First-principles data

otavite (cadmium carbonate) by r²SCAN → nearest neighbours (C–O) 1.29 Å, nearest neighbours (Cd–O) 2.30 Å
lanthanum iron rhodium germanide La2FeRhGe4 (space group Pm, #6) by r²SCAN → calculated band gap 0.00 eV
La3Cu3Bi4 intermetallic (space group I-43d, #220), temperature: 300 by Boltzmann equation in r2SCAN → mean lattice thermal conductivity at 300 K by the Boltzmann equation in r2SCAN 2.19 W/(m K), lattice thermal conductivity in its worst direction at 300 K by the Boltzmann equation in r2SCAN 2.19 W/(m K), ratio of the best direction's lattice thermal conductivity to the worst's at 300 K by the Boltzmann equation in r2SCAN 1.00, mean width of the phonons, as a share of their frequency, at 300 K by the Boltzmann equation in r2SCAN 1.10 %, share of the lattice thermal conductivity that is tunnelling between modes at 300 K by the Boltzmann equation in r2SCAN 10.07 %
thulium manganese germanide TmMn2Ge2 (space group I4/mmm, #139) by r²SCAN → electrons per atom (filled shells, Ge 4p) 3.3, band centre from the Fermi level (filled shells, Ge 4p) -3.50 eV
InGa3N4(010) (Cm) [wurtzite (11-20)]/CsF(110) (Fm-3m) heterojunction by r2SCAN+rVV10 with HSE06 band edges → valence offset (film less substrate) 3.87 eV, conduction offset (film less substrate) -1.29 eV
lithium calcium neptunium nitride LiCaNpN3 (space group P21/m, #11) by r2SCAN shifted to the HSE06 gap → refractive index at long wavelengths 2.55, electronic permittivity 6.49, refractive index at 589 nm 2.78, birefringence at long wavelengths 0.466, birefringence at 589 nm 0.652, onset of direct absorption at 1 per μm 2.56 eV
Ag2ZnSiO4 (space group Pc), temperature: 300, mass of: Ag, mass: 23.0 by Boltzmann equation in r2SCAN, with Ag's mass set to 23 → mean width of the phonons, as a share of their frequency, at 300 K by the Boltzmann equation in r2SCAN, with one element's mass changed 8.18 %
LaAg2Al3 (space group P6/mmm), Zr substituting for La, 1 in 9 by r²SCAN → lattice constant a 5.572 Å, lattice constant c 4.385 Å, mean distance from the doped site to its 18 nearest neighbours 3.417 Å, change in volume per atom -0.969 %